First-principles data

Formula	Symmetry	Theory	Result
AgCu3O4	No. 148	r2SCAN	conventional cell volume (hexagonal axes, 48 atoms) 506.9 Å³
Ru2NiCuAl6	No. 38	PET-OMat-S (machine-learned potential)	conventional cell volume (20 atoms) 272.9 Å³; volume per atom 13.64 Å³